1. SrIrSi (P2₁3, cubic): PBEsol, harmonic PBEsol frequency of the lowest zone-center optical mode (imaginary given as negative) 47 cm-1, GGA-PBEsol frequency of the top Gamma-point phonon excluding the LO shift 399 cm-1, lowest phonon frequency at cell-doubling q-points (PBEsol, negative if imaginary) 27 cm-1, PBEsol frequency of the most unstable phonon mode (negative, or 0 if no mode is unstable) 0 cm-1, highest phonon frequency calculated with PBEsol 401 cm-1, PBEsol mean phonon frequency ⟨ω⟩ 165 cm-1
2. LuCoGeH2 (P-6m2): PBEsol, harmonic PBEsol frequency of the lowest zone-center optical mode (imaginary given as negative) 66 cm-1, GGA-PBEsol frequency of the top Gamma-point phonon excluding the LO shift 1964 cm-1, lowest phonon frequency at cell-doubling q-points (PBEsol, negative if imaginary) 37 cm-1, PBEsol frequency of the most unstable phonon mode (negative, or 0 if no mode is unstable) 0 cm-1, highest phonon frequency calculated with PBEsol 1964 cm-1, PBEsol mean phonon frequency ⟨ω⟩ 495 cm-1